Simulation summary

At the GGA-PBEsol level, NaPtH₃ [Pm3̄m, No. 221] shows a total spin moment of 0.00 μB per formula unit.
According to r²SCAN+rVV10, SbAsP₂ [Cm, No. 8] has a magnetic moment of 0.00 μB/formula unit.